1. Ba3Au8Sn3 (C2/m, monoclinic): r2SCAN plasma energy 3.67 eV, root-mean-square Fermi velocity 5.66 ×10⁵ m/s, ρ0 × λ 21.8 ×10⁻¹⁶ Ω m², lowest plasma frequency ωp 3.08 eV, largest principal plasma frequency 4.38 eV, ρ × λ (best axis) 15.3 ×10⁻¹⁶ Ω m²